r2SCAN+U predicts that rhombohedral Mn2O6SnZr (space group No. 146) has a vib. entropy (50 K) of 10 J/(mol K), a vib. entropy (100 K) of 46 J/(mol K), a vib. entropy (200 K) of 130 J/(mol K), a vib. entropy (298 K) of 202 J/(mol K), a vib. entropy (600 K) of 355 J/(mol K) and a vib. entropy (1000 K) of 477 J/(mol K). DFT (r2SCAN) predicts that Bi4O3(BO3)2 (space group P21/c) has a vib. entropy (50 K) of 45 J/(mol K), a vib. entropy (100 K) of 123 J/(mol K), a vib. entropy (200 K) of 255 J/(mol K), a vib. entropy (298 K) of 357 J/(mol K), a vib. entropy (600 K) of 572 J/(mol K) and a vib. entropy (1000 K) of 750 J/(mol K). r2SCAN+rVV10 gives orthorhombic CaSn4Te5 (space group No. 71) a vib. entropy (50 K) of 101 J/(mol K), a vib. entropy (100 K) of 233 J/(mol K), a vib. entropy (200 K) of 393 J/(mol K), a vib. entropy (298 K) of 490 J/(mol K), a vib. entropy (600 K) of 663 J/(mol K) and a vib. entropy (1000 K) of 790 J/(mol K). DFT (r2SCAN) gives monoclinic AgO4Te (space group No. 14) a vib. entropy (50 K) of 7.2 J/(mol K), a vib. entropy (100 K) of 28.8 J/(mol K), a vib. entropy (200 K) of 76.8 J/(mol K), a vib. entropy (298 K) of 117.6 J/(mol K), a vib. entropy (600 K) of 207.6 J/(mol K) and a vib. entropy (1000 K) of 280.8 J/(mol K).